According to DFT (r2SCAN), LaMgGe (space group P4/nmm) has a zz component of the La electric-field-gradient tensor in its principal axis system of 6.03 ×10²¹ V/m², an EFG asymmetry parameter η at the La site of 0.00, an absolute value of the nuclear quadrupole coupling constant of lanthanum of 30.0 MHz, a highest-frequency La NQR line of 6.44 MHz, a zz component of the Mg electric-field-gradient tensor in its principal axis system of -0.42 ×10²¹ V/m² and an EFG asymmetry parameter η at the Mg site of 0.00.
At the DFT (r2SCAN) level, SnCu2Ca2 (space group C2/c) shows a real part of the dielectric function at 633 nm of -7.0 and an imaginary part of the dielectric function at 633 nm of 19.